Q: What does CHGNet 0.3.0+D3(BJ) (machine-learned potential) give for Cl1 N1 Sr2 (space group R-3m, no. 166)?
A: The unit-cell volume (hexagonal axes, 12 atoms) is 270.6 Å³ and the volume per atom is 22.55 Å³.

Task: estimate the DFT-PBEsol result for Be5 Mg1 S4 Te2 (space group P3m1, no. 156).
Answer: unit cell volume 216.9 Å³, number of atoms in the cell 12 and volume per atom 18.08 Å³

Task: estimate the r²SCAN+D3(BJ)-ATM result for C1 F1 N1 (space group Pmmn, no. 59).
Answer: unit cell volume 102.7 Å³ and number of formula units Z 2

Task: estimate the r²SCAN+rVV10 result for S5 Zr2 (space group P21/m, no. 11).
Answer: cell volume V (70 atoms) 1525 Å³ and volume per atom 21.79 Å³

Task: estimate the r²SCAN+rVV10 result for AuRhS2 (space group R3m).
Answer: volume of the unit cell (hexagonal axes) 212.8 Å³ and number of formula units Z 3

Q: What does DFT-r2SCAN give for ScMgCoPt (space group F-43m)?
A: The cell volume V (Z = 4) is 253.8 Å³.

Q: What does DFT-PBE give for Ag5LiF6 (space group P-3m1)?
A: The unit cell volume is 166.8 Å³ and the number of formula units Z is 1.

Task: estimate the DFT-PBE result for Co1 Ru2 W1 (space group P4/mmm, no. 123).
Answer: unit cell volume (4 atoms) 53.94 Å³

Task: estimate the revPBE result for Bi12GeO20 (space group I23).
Answer: conventional cell volume (Z = 2) 1145 Å³

Q: What does PET-MAD-S 1.6 (machine-learned potential) give for S3 Se1 Sn2 (space group R-3m, no. 166)?
A: The unit cell volume (hexagonal axes, 36 atoms) is 878.9 Å³.

Q: What does DFT (LDA) give for Mg3Al2Si3N8 (space group Pm)?
A: The cell volume V is 166.3 Å³ and the number of atoms in the cell is 16.

Q: What does DFT-r2SCAN give for Ag6 Nb1 S8 Sb1 (space group P-4m2, no. 115)?
A: The volume of the conventional unit cell (16 atoms) is 482.4 Å³.

Q: What does r²SCAN+U give for Lu2V2O7 (space group P-1)?
A: The conventional cell volume is 306.9 Å³ and the number of atoms in the cell is 22.

Q: What does r²SCAN+D4 give for Hf1 Po2 (space group Immm, no. 71)?
A: The volume of the conventional unit cell (12 atoms) is 352.1 Å³.

Q: What does DFT-r2SCAN give for Al1 Pd1 Sn1 (space group F-43m, no. 216)?
A: The volume of the unit cell (Z = 4) is 234.3 Å³ and the volume per atom is 19.52 Å³.

Q: What does r²SCAN0 give for Cd3 Mg3 S4 Se2 (space group P3m1, no. 156)?
A: The unit cell volume (Z = 1) is 298.7 Å³.

Task: estimate the DFT-r2SCAN result for La3 Ni4 Si4 (space group Immm, no. 71).
Answer: unit cell volume (Z = 2) 406.6 Å³

Q: What does DFT (LDA) give for Bi2OS2 (space group Ibam)?
A: The volume of the conventional unit cell is 419.8 Å³ and the number of formula units Z is 4.

Q: What does r²SCANh give for Hf1 O28 Sn4 Ti3 Y8 (space group P2/m, no. 10)?
A: The unit cell volume is 541.6 Å³, the number of formula units Z is 1 and the volume per atom is 12.31 Å³.

Q: What does HSE06+D3 give for C10H2F4O2Se (space group P-1, no. 2)?
A: The cell volume (38 atoms) is 468.5 Å³.

Task: estimate the DFT-PBE result for zinc-blende AlP (space group F-43m).
Answer: unit cell volume 167.2 Å³ and number of atoms in the cell 8

Q: What does MACE-MPA-0 (machine-learned potential) give for BaPbZr2O6 (space group Cm)?
A: The unit cell volume (Z = 2) is 306.8 Å³.

Task: estimate the DFT-r2SCAN result for Hf1 N1 Ta1 (space group Pmn21, no. 31).
Answer: unit-cell volume 84.91 Å³, number of atoms in the cell 6 and volume per atom 14.15 Å³

Task: estimate the DFT-r2SCAN result for Li2ZnS2 (space group R3m).
Answer: unit cell volume (hexagonal axes, Z = 3) 262.3 Å³

Task: estimate the DFT (LDA) result for Ag1 Bi1 Ca1 (space group P63mc, no. 186).
Answer: volume of the unit cell 148.2 Å³ and number of atoms in the cell 6

Task: estimate the DFT-r2SCAN result for tetragonal SrMoO4.
Answer: unit cell volume 350.6 Å³ and number of formula units Z 4

Q: What does r²SCAN+rVV10 give for C5H5NO5S (space group P212121, no. 19)?
A: The conventional cell volume is 664.4 Å³, the number of atoms in the cell is 68 and the volume per atom is 9.770 Å³.

Q: What does DFT-r2SCAN give for Ca4 Mg3 (space group R-3, no. 148)?
A: The unit cell volume (hexagonal axes, Z = 6) is 1380 Å³.

Task: estimate the r²SCAN+rVV10 result for Al1 As3 Cd1 Ge1 (space group P-4, no. 81).
Answer: unit cell volume (48 atoms) 1157 Å³

Q: What does MACE-MPA-0 (machine-learned potential) give for Ni2 Ta2 Y1 (space group I4/mmm, no. 139)?
A: The conventional cell volume (10 atoms) is 179.9 Å³.

Task: estimate the DFT-r2SCAN result for Ba2 Lu2 O5 Sr1 Te1 (space group I4/mmm, no. 139).
Answer: conventional cell volume (44 atoms) 872.4 Å³

Task: estimate the DFT-r2SCAN result for Bi4 Ti1 (space group C2/c, no. 15).
Answer: unit cell volume (Z = 4) 583.9 Å³